Computed values

[r²SCAN with spin–orbit coupling] α-INTi [#59], electrons in the conduction band (remark: The undoped crystal's own electrons and holes change the coefficient by 10 μV/K or more up to 10¹⁹ per cm³ at 300 K, up to 10²⁰ at 600 K and up to 10²⁰ at 900 K, and the second set's often at heavier doping and lower temperature too. Those values, of which some even have their sign reversed, hang on the gap, and on giving electrons and holes the same relaxation time. r2SCAN usually makes a gap too narrow. HSE06 gives these bands a gap of 0.47 eV): 900 K Seebeck coefficient when doped to 1e+18 carriers per cubic centimeter = 22 μV/K, 900 K Seebeck coefficient when doped to 1e+19 carriers per cubic centimeter = 5 μV/K, 900 K Seebeck coefficient when doped to 1e+20 carriers per cubic centimeter = -87 μV/K
[r²SCAN+rVV10] Cs2PbO3 [Cmcm]: shear elastic modulus = 14 GPa, E = 39 GPa
[r²SCAN+rVV10] Bi₂CeCs₃S₆ [#12]: per-atom electron population of the occupied Cs(5p) states = 6.0, Cs 5p-band center vs. VBM (occupied states) = -9.74 eV, per-atom electron population of the occupied Ce(5d) states = 1.7, per-atom electron population of the occupied Ce(4f) states = 1.2, Ce 4f-band center vs. VBM (occupied states) = -0.29 eV, per-atom electron population of the occupied Bi(6s) states = 2.0
[r²SCAN+rVV10] CsLiHg2Cl6 [R-3]: Li quadrupolar coupling constant CQ (absolute value) = 0.0084 MHz, highest Li NQR frequency = 0.0042 MHz, main component Vzz of the EFG tensor at Cl = -6.99 ×10²¹ V/m², quadrupole asymmetry parameter for chlorine = 0.35, Cl quadrupolar coupling constant CQ (absolute value) = 13.8 MHz, highest Cl NQR frequency = 7.05 MHz